With r²SCAN+rVV10 with HSE06 band edges, we obtain for the P2_13 FeSi(110)/Fd-3m MgSc2S4(110) interface a valence band discontinuity ΔE_v (positive if higher in FeSi) of 1.55 eV and a conduction band discontinuity ΔE_c (positive if higher in FeSi) of 0.40 eV.
Calculations on P-6c2 BaTiSi3O9(0001) on Cmc21 K2Se3(110) with r²SCAN+rVV10 with HSE06 band edges yield a valence band discontinuity ΔE_v (positive if higher in BaTiSi3O9) of -2.60 eV and a conduction band discontinuity ΔE_c (positive if higher in BaTiSi3O9) of 0.99 eV.
With r²SCAN+rVV10 with dielectric-dependent hybrid r²SCAN band edges, we obtain for the I-42d CuGaSe2(110)/F-43m SiGe(110) interface (remark: not checked against measurements) a valence band discontinuity ΔE_v (positive if higher in CuGaSe2) of -0.64 eV.
Calculations on the Fm-3m NaBr(100)/P2_1/c As2Se3(010) interface with r²SCAN+rVV10 with HSE06 band edges yield a valence band discontinuity ΔE_v (positive if higher in NaBr) of -1.33 eV and a conduction band discontinuity ΔE_c (positive if higher in NaBr) of 2.04 eV.
Calculations on Fm-3m K2SiF6(110) on Pbam Bi2Al4O9(010) with r²SCAN+rVV10 with HSE06 band edges yield a valence band discontinuity ΔE_v (positive if higher in K2SiF6) of -3.86 eV and a conduction band discontinuity ΔE_c (positive if higher in K2SiF6) of 2.49 eV.
Calculations on the P6_3/mmc WS2(0001)/P4/nmm CaHCl(001) interface with r²SCAN+rVV10 with HSE06 band edges yield a valence band discontinuity ΔE_v (positive if higher in WS2) of 1.71 eV and a conduction band discontinuity ΔE_c (positive if higher in WS2) of -1.71 eV.
Calculations on the Fm-3m Na2Se(111)/I4/mmm SrO2(001) interface with r²SCAN+rVV10 with HSE06 band edges yield a valence band discontinuity ΔE_v (positive if higher in Na2Se) of 1.16 eV and a conduction band discontinuity ΔE_c (positive if higher in Na2Se) of -0.601 eV.
With r²SCAN+rVV10 with HSE06 band edges, we obtain for the I4/mcm Ba3SiO5(110)/C2/c Y2MoO6(100) interface a valence band discontinuity ΔE_v (positive if higher in Ba3SiO5) of 0.75 eV and a conduction band discontinuity ΔE_c (positive if higher in Ba3SiO5) of 2.36 eV.
With r²SCAN+rVV10 with HSE06 band edges, we obtain for the Fm-3m BaS(100)/F-43m InAs(110) interface a valence band discontinuity ΔE_v (positive if higher in BaS) of -0.795 eV and a conduction band discontinuity ΔE_c (positive if higher in BaS) of 1.98 eV.
With r²SCAN+rVV10 with HSE06 band edges, we obtain for the P2_1/c XeF4(11-1)/P4/nmm PrOI(001) interface (remark: 4f levels left out) a valence band discontinuity ΔE_v (positive if higher in XeF4) of -2.80 eV and a conduction band discontinuity ΔE_c (positive if higher in XeF4) of -2.47 eV.
Calculations on I4/mmm BaO2(001) on Ibam SiS2(010) with r²SCAN+rVV10 with HSE06 band edges yield a valence band discontinuity ΔE_v (positive if higher in BaO2) of 1.30 eV and a conduction band discontinuity ΔE_c (positive if higher in BaO2) of 1.28 eV.
With r²SCAN+rVV10 with HSE06 band edges, we obtain for the P-4m2 Ga2AsP(100) [zincblende (110)]/I-42m Cu2CdGeSe4(001) interface a valence band discontinuity ΔE_v (positive if higher in Ga2AsP) of -0.46 eV and a conduction band discontinuity ΔE_c (positive if higher in Ga2AsP) of 0.47 eV.
With r²SCAN+rVV10 with HSE06 band edges, we obtain for the Ia-3 Sc2O3(110)/Ia-3 Lu2O3(110) interface a valence band discontinuity ΔE_v (positive if higher in Sc2O3) of 0.0486 eV and a conduction band discontinuity ΔE_c (positive if higher in Sc2O3) of 0.0181 eV.
With r²SCAN+rVV10 with HSE06 band edges, we obtain for Fm-3m PbF2(110) on Fm-3m RbBr(110) a valence band discontinuity ΔE_v (positive if higher in PbF2) of -0.71 eV.
With r²SCAN+rVV10 with HSE06 band edges, we obtain for the Pnma Sb2S3(100)/F-43m AlP(110) interface a valence band discontinuity ΔE_v (positive if higher in Sb2S3) of -0.20 eV and a conduction band discontinuity ΔE_c (positive if higher in Sb2S3) of -0.68 eV.
With r²SCAN+rVV10 with HSE06 band edges, we obtain for the Fm-3m CaO(100)/P4_2/ncm AuI(001) interface a valence band discontinuity ΔE_v (positive if higher in CaO) of -0.392 eV and a conduction band discontinuity ΔE_c (positive if higher in CaO) of 2.82 eV.
Calculations on the Pmc2_1 AlGaN2(100) [wurtzite (11-20)]/P-4m2 Ga2AsP(100) [zincblende (110)] interface with r²SCAN+rVV10 with HSE06 band edges yield a valence band discontinuity ΔE_v (positive if higher in AlGaN2) of -1.95 eV and a conduction band discontinuity ΔE_c (positive if higher in AlGaN2) of 0.68 eV.
With r²SCAN+rVV10 with HSE06 band edges, we obtain for the I4/mmm Ba2ZnN2(110)/F-43m CdS(110) interface, lattice match 2 a valence band discontinuity ΔE_v (positive if higher in Ba2ZnN2) of 1.33 eV and a conduction band discontinuity ΔE_c (positive if higher in Ba2ZnN2) of 0.403 eV.
Calculations on the P2_1/m V2O5(001)/R3m MoS2(0001) interface with r²SCAN+rVV10 with HSE06 band edges yield a valence band discontinuity ΔE_v (positive if higher in V2O5) of -2.32 eV and a conduction band discontinuity ΔE_c (positive if higher in V2O5) of -0.899 eV.
With r²SCAN+rVV10 with HSE06 band edges, we obtain for the Pna2_1 ZnCl2(010)/P-4m2 AlGaAs2(001) [zincblende (100)] interface a valence band discontinuity ΔE_v (positive if higher in ZnCl2) of -2.88 eV and a conduction band discontinuity ΔE_c (positive if higher in ZnCl2) of 0.93 eV.
Calculations on F-43m ZnS(110) on Immm CsS(011) with r²SCAN+rVV10 with HSE06 band edges yield a valence band discontinuity ΔE_v (positive if higher in ZnS) of -2.69 eV and a conduction band discontinuity ΔE_c (positive if higher in ZnS) of -1.99 eV.
With r²SCAN+rVV10 with HSE06 band edges, we obtain for the I-42m Cu2ZnGeSe4(001)/Pnma SrZrO3(010) interface a valence band discontinuity ΔE_v (positive if higher in Cu2ZnGeSe4) of 1.77 eV and a conduction band discontinuity ΔE_c (positive if higher in Cu2ZnGeSe4) of -2.74 eV.
With r²SCAN+rVV10 with HSE06 band edges, we obtain for the Fm-3m CaO(100)/R-3m KBiS2(11-20) interface a valence band discontinuity ΔE_v (positive if higher in CaO) of -0.22 eV.
With r²SCAN+rVV10 with HSE06 band edges, we obtain for F-43m BAs(110) on P212121 BaGeO3(001) a valence band discontinuity ΔE_v (positive if higher in BAs) of 3.36 eV and a conduction band discontinuity ΔE_c (positive if higher in BAs) of -0.39 eV.
With r²SCAN+rVV10 with HSE06 band edges, we obtain for the F-43m HoAuSn(110)/P-4m2 AlGaAs2(112) [zincblende (110)] interface (remark: 4f levels left out) a valence band discontinuity ΔE_v (positive if higher in HoAuSn) of 1.05 eV and a conduction band discontinuity ΔE_c (positive if higher in HoAuSn) of -0.663 eV.
With r²SCAN+rVV10 with HSE06 band edges, we obtain for the P4_2/mnm GeO2(100)/I4/mmm SnF4(001) interface a valence band discontinuity ΔE_v (positive if higher in GeO2) of 2.86 eV and a conduction band discontinuity ΔE_c (positive if higher in GeO2) of 1.07 eV.
With r²SCAN+rVV10 with HSE06 band edges, we obtain for the Fm-3m Cs2TeCl6(110)/I-42d CuInSe2(110) interface a valence band discontinuity ΔE_v (positive if higher in Cs2TeCl6) of -2.38 eV and a conduction band discontinuity ΔE_c (positive if higher in Cs2TeCl6) of 0.0719 eV.
Calculations on the P3_121 BaZnO2(01-12)/Fm-3m RbI(100) interface with r²SCAN+rVV10 with HSE06 band edges yield a valence band discontinuity ΔE_v (positive if higher in BaZnO2) of 0.15 eV and a conduction band discontinuity ΔE_c (positive if higher in BaZnO2) of -0.47 eV.
Calculations on the Immm K2PtS2(001)/P4_2/mnm ZnF2(100) interface with r²SCAN+rVV10 with HSE06 band edges yield a valence band discontinuity ΔE_v (positive if higher in K2PtS2) of 5.39 eV and a conduction band discontinuity ΔE_c (positive if higher in K2PtS2) of 1.64 eV.
Calculations on the Ibam SiS2(110)/I4_1/a SrMoO4(001) interface, lattice match 2 with r²SCAN+rVV10 with HSE06 band edges yield a valence band discontinuity ΔE_v (positive if higher in SiS2) of 0.907 eV and a conduction band discontinuity ΔE_c (positive if higher in SiS2) of -0.399 eV.
With r²SCAN+rVV10 with HSE06 band edges, we obtain for the P6_3/mmc GaS(0001)/F-43m BeSe(111)A interface a valence band discontinuity ΔE_v (positive if higher in GaS) of -1.36 eV and a conduction band discontinuity ΔE_c (positive if higher in GaS) of -2.42 eV.
Calculations on the P6_3mc AlN(10-10)/Pn-3m Cu2O(111) interface with r²SCAN+rVV10 with HSE06 band edges yield a valence band discontinuity ΔE_v (positive if higher in AlN) of -1.38 eV and a conduction band discontinuity ΔE_c (positive if higher in AlN) of 2.31 eV.